{"compound": "rhombohedral RbAuC2N2", "space_group": "R-3m, no. 166", "method": "r²SCAN", "unit cell volume (hexagonal axes, 18 atoms) [Å³]": 478.1}
{"compound": "Y2Fe2In", "space_group": "Cmmm", "method": "GGA-PBEsol", "cell volume [Å³]": 200.4, "number of atoms in the cell": 10, "volume per atom [Å³]": 20.04}
{"compound": "rhombohedral HgCaBr2", "space_group": "R-3m, no. 166", "method": "GGA-PBEsol", "unit cell volume (hexagonal axes) [Å³]": 419.5, "number of atoms in the cell": 12, "volume per atom [Å³]": 34.96}
{"compound": "AgCuBr2", "space_group": "P3m1", "method": "LDA", "unit cell volume (Z = 1) [Å³]": 94.58}
{"compound": "BiAuO2", "space_group": "C2/m", "method": "r²SCAN", "conventional cell volume (Z = 4) [Å³]": 290.4}
{"compound": "orthorhombic Sn4Pt", "space_group": "Ccce, no. 68", "method": "GGA-PBEsol", "cell volume (20 atoms) [Å³]": 469.6, "volume per atom [Å³]": 23.48}
{"compound": "orthorhombic Pt3Pd3Ta4", "space_group": "Cmmm, no. 65", "method": "vdW-DF2", "cell volume [Å³]": 354.4, "number of atoms in the cell": 20}
{"compound": "LaPd2Zn10", "space_group": "Fmmm", "method": "r²SCAN", "cell volume V (Z = 4) [Å³]": 837.7, "volume per atom [Å³]": 16.11}
{"compound": "tetragonal Al4Ba", "space_group": "I4/mmm, no. 139", "method": "GGA-PBEsol", "cell volume V (10 atoms) [Å³]": 229.3}
{"compound": "Zr5BSb3", "space_group": "P63/mcm", "method": "r²SCAN", "unit-cell volume [Å³]": 361.6, "number of formula units Z": 2}
{"compound": "ScTlSe2O8", "space_group": "P-3m1", "method": "r²SCAN", "unit-cell volume [Å³]": 206.2, "number of atoms in the cell": 12}
{"compound": "trigonal Ga2AsBi", "space_group": "P3m1, no. 156", "method": "GGA-PBE", "conventional cell volume [Å³]": 114.0, "number of formula units Z": 1, "volume per atom [Å³]": 28.49}
{"compound": "tetragonal Na4SiS4", "space_group": "P-42_1c, no. 114", "method": "GGA-PBE", "unit cell volume [Å³]": 413.3, "number of formula units Z": 2}
{"compound": "Y3Ge2", "space_group": "R-3m", "method": "BEEF-vdW", "conventional cell volume (hexagonal axes, 15 atoms) [Å³]": 439.0, "volume per atom [Å³]": 29.27}
{"compound": "YRu2P2", "space_group": "I4/mmm", "method": "GGA-PBEsol", "unit cell volume (Z = 2) [Å³]": 153.8}
{"compound": "monoclinic AgRbI4", "space_group": "C2/m, no. 12", "method": "r2SCAN+rVV10", "unit cell volume (Z = 2) [Å³]": 509.6}